Computed values

Sr2NiZnN [P4/mmm] / r2SCAN meta-GGA / unit-cell volume (5 atoms): 105.4 Å³
Lu2CuO4 [No. 139] / r2SCAN meta-GGA / unit cell volume: 163.9 Å³ / number of atoms in the cell: 14 / volume per atom: 11.71 Å³
LiNO2 [No. 44] / r2SCAN meta-GGA / unit-cell volume (Z = 2): 80.64 Å³ / volume per atom: 10.08 Å³
AgSbP2Se6 [No. 4] / r2SCAN meta-GGA / unit cell volume (20 atoms): 519.4 Å³
B2 GaNi [Pm-3m] / PET-MAD-S 1.6 (machine-learned potential) / volume of the unit cell (2 atoms): 23.85 Å³
Ca3TeO6 [R-3] / GGA-PBEsol / volume of the conventional unit cell (hexagonal axes): 396.0 Å³ / number of formula units Z: 3 / volume per atom: 13.20 Å³
Rb4Zn3F10 [No. 139] / r2SCAN meta-GGA / unit cell volume (Z = 2): 510.0 Å³
TiGaAl2Sb4 [No. 115] / rVV10 / volume of the conventional unit cell: 247.9 Å³ / number of formula units Z: 1 / volume per atom: 30.98 Å³
Ti2PdPtGe2 [No. 115] / r2SCAN meta-GGA / conventional cell volume (6 atoms): 104.4 Å³
Sr2NiH4 [No. 139] / SevenNet-l3i5+D3(BJ) (machine-learned potential) / cell volume V: 193.0 Å³ / number of formula units Z: 2
ZrIrAuAl [No. 216] / GGA-PBEsol / conventional cell volume: 267.6 Å³ / number of atoms in the cell: 16
Sc3Ru3Ge2Si [No. 189] / r2SCAN meta-GGA / conventional cell volume (9 atoms): 141.7 Å³
TaTi2MoP4 [No. 25] / GGA-PBEsol / cell volume V: 119.1 Å³ / number of atoms in the cell: 8 / volume per atom: 14.89 Å³
ScRuB2 [No. 62] / r2SCAN meta-GGA / cell volume V: 179.0 Å³ / number of formula units Z: 4 / volume per atom: 11.19 Å³
orthorhombic CaGeO3 perovskite / BLYP / cell volume V (Z = 4): 222.6 Å³
Co [Fm-3m] / DFT-LDA / volume of the conventional unit cell: 40.08 Å³ / number of atoms in the cell: 4